Calculated properties

r2SCAN run on HfRuGa2 (P21/m) finished: mean Bader basin volume (Hf) = 14.4 Å³, mean Bader basin volume (Ru) = 19.6 Å³, mean Bader basin volume (Ga) = 15.4 Å³
r2SCAN+D3(BJ) run on CdI2-type silicon disulfide, under 1.5 GPa finished: change in volume = -3.864 %
r2SCAN+rVV10 run on rhombohedral AlF₃ (011̄2) with an orthorhombic CaAg (010) overlayer, fit 2 (remark: this method failed a lab check: work of separation) finished: work of separation = 0.795 J/m²
r2SCAN run on Pt4 V1 (Cmmm) finished: largest atomic moment = 1.47 μB, magnetisation = 0.00 T, size of the spin polarisation at Fermi level = 0.00 %, lead of parallel spins over the best other order = -5 meV per magnetic atom
r2SCAN run on C3 Hf4 (C2/m) finished: volume = 14.3 Å³ per atom
PBEsol+DMFT run on Fe7 Ni2 (P3̄m1) finished: largest lasting moment of a d shell in the paramagnet = 1.993 μB, largest instantaneous moment of a d shell = 2.455 μB
Boltzmann equation in PET-MAD, on a structure that the potential relaxed and DFT didn't run on ZrTe4 (P21/m), temperature: 300, grain: 50 finished: share of the lattice thermal conductivity that is tunnelling between modes at 300 K by the Boltzmann equation in a learned potential = 3.92 %, share of the heat-carrying phonons' scattering that is by four-phonon collisions at 300 K by the Boltzmann equation in a learned potential = 7.9 %, free path beyond which half of the heat is carried at 300 K by the Boltzmann equation in a learned potential = 24.3 nm, lattice thermal conductivity along a at 300 K by the Boltzmann equation in a learned potential = 0.92 W/(m K), lattice thermal conductivity along b at 300 K by the Boltzmann equation in a learned potential = 3.33 W/(m K), lattice thermal conductivity along c at 300 K by the Boltzmann equation in a learned potential = 0.19 W/(m K)
r2SCAN run on Hf4BN2 (Cmcm) finished: interband ε2 (3 eV) = 12, interband ε2 (5 eV) = 7.3
r2SCAN run on Cu1 Hf3 Pd12 (P4/mmm) finished: formation energy = -0.69 eV per atom
RPBE run on As1 Hf2 Si2 Te1 (Pmma), (001) surface, slab: large finished: adsorption energy of H by RPBE = -0.02 eV, adsorption energy of OH by RPBE = 0.48 eV, adsorption energy of H less that of OH by RPBE = -0.50 eV
r2SCAN run on Ir3 Pd1 Sc4 (Cmmm) finished: formation energy = -1.10 eV per atom
r2SCAN run on Ge2 La3 (P4/mbm) finished: energy above hull = 68 meV/atom, cohesive energy = 4.75 eV/atom, density = 6.44 g/cm³
r2SCAN run on La1 Pd1 Zn11 (C2/m) finished: theoretical band gap = 0.00 eV
r2SCAN + spin-orbit coupling run on Br8 Cs1 Na1 Tl2 (I4̄) finished: valence spin splitting = 0.00 meV, conduction spin splitting = 0.00 meV
r2SCAN run on YMg11Pt (C2/m) finished: formation energy = -0.20 eV per atom
r2SCAN run on Ce1 Eu1 F6 (Amm2) finished: nearest neighbours (Ce–F) = 2.32 Å, nearest neighbours (Eu–F) = 2.38 Å
r2SCAN+rVV10 run on HgTe₁₋ₓSₓ (x = 0.743) (F4̄3m), substitutionally disordered alloy finished: mean nearest neighbour distances (Hg–Te) = 2.79 Å, mean nearest neighbour distances (Hg–S) = 2.57 Å
r2SCAN run on NbMnP (Pnma) finished: plasma frequency = 3.00 eV, rms Fermi velocity = 3.03 ×10⁵ m/s, resistivity times mean free path = 17.9 ×10⁻¹⁶ Ω m², lowest plasma frequency = 2.81 eV, highest plasma frequency = 3.22 eV, resistivity times mean free path along best axis = 15.3 ×10⁻¹⁶ Ω m²
r2SCAN run on Cu2 Hf1 Pd6 (C2/m) finished: unscreened plasma energy of free electrons = 3.99 eV, least unscreened plasma energy over polarisations = 3.58 eV, plasmonic quality −ε1/ε2 at 633 nm = 0.26, sunlight absorbed by an opaque piece = 37 %, daylight through a 10 nm film = 22 %, width of hyperbolic range = 0.00 eV
r2SCAN with HSE06 band edges run on CaFe2O4-type strontium yttrium oxide, H in an interstitial position, at the allowed chemical potentials that minimize its formation energy finished: formation energy with Fermi level at valence band top (charge +1) = -1.81 eV, formation energy with Fermi level at valence band top (charge -1) = 5.18 eV
r2SCAN run on F6 Mg1 Rh1 (R3̄), (101̄1) surface, top layer a half-occupied layer of Mg, then F finished: outer atoms move out from slab middle (Mg) = -1.35 Å
r2SCAN+U run on Al2 Ca1 F4 H2 Mn1 Na2 O10 P2 (P1̄) finished: theoretical band gap = 5.01 eV
HSE12s run on scheelite-type lutetium arsenate finished: theoretical band gap = 6.34 eV
HSE12 run on CdMg3S4 (Pmm2) finished: theoretical smallest direct gap = 4.010 eV
r2SCAN shifted to the HSE06 gap run on Ag2 Ge1 S2 Se2 Sr1 (C2) finished: refractive index at long wavelengths = 2.54, electronic permittivity = 6.46, refractive index at 589 nm = 2.76, birefringence at long wavelengths = 0.196, birefringence at 589 nm = 0.275, onset of direct absorption at 1 per μm = 2.43 eV
r2SCAN+rVV10 with HSE06 band edges run on monoclinic Y₂Si₂O₇ (110) on a GaSe (0001) [P6₃/mmc] substrate finished: valence offset (film less substrate) = -1.71 eV, conduction offset (film less substrate) = 3.12 eV
r2SCAN + spin-orbit coupling run on Ag1 S1 Sb1 (Pnma), electrons in the conduction band (remark: The undoped crystal's own electrons and holes change the coefficient by 10 μV/K or more up to 10¹⁸ per cm³ at 300 K, up to 10¹⁹ at 600 K and up to 10²⁰ at 900 K, and the second set's often at heavier doping and lower temperature too. Those values hang on the gap, and on giving electrons and holes the same relaxation time. r2SCAN usually makes a gap too narrow) finished: Seebeck coefficient at 600 K (doping 1e+18 per cm³) = -101 μV/K, Seebeck coefficient at 600 K (doping 1e+19 per cm³) = -290 μV/K, Seebeck coefficient at 600 K (doping 1e+20 per cm³) = -199 μV/K, Seebeck coefficient at 600 K (doping 1e+21 per cm³) = -48 μV/K
r2SCAN run on Hf2 La1 N4 Ni1 (Cmcm) finished: electrons per atom (filled shells, La 5d) = 1.5, band centre from the Fermi level (filled shells, La 5d) = -3.55 eV, electrons per atom (filled shells, La 4f) = 0.3, band centre from the Fermi level (filled shells, La 4f) = -2.29 eV, electrons per atom (filled shells, Ni 3d) = 8.5, band centre from the Fermi level (filled shells, Ni 3d) = -2.34 eV
HSE06 run on CsTbW2O8 (C2/c) (remark: 4f levels left out) finished: theoretical band gap = 4.97 eV
r2SCAN run on Ba1 Ga1 P1 Rh2 (I4mm) finished: field gradient Vzz (Ba) = -12.6 ×10²¹ V/m², field gradient's asymmetry (Ba) = 0.00, quadrupole coupling size (Ba) = 72.1 MHz, highest NQR line (Ba) = 36.0 MHz, field gradient Vzz (Rh) = 2.41 ×10²¹ V/m², field gradient's asymmetry (Rh) = 0.60
r2SCAN run on La1 Ru1 Sn3 (Pm3̄n), neutral La monovacancy, 2a position, fractional coordinates 0, 0, 0, lanthanum-rich environment finished: unrelaxed formation energy = 1.93 eV, change of net moment = 0.0 μB
r2SCAN run on YSc3O6 (Ia-3) finished: shear modulus = 79 GPa, Young's modulus = 207 GPa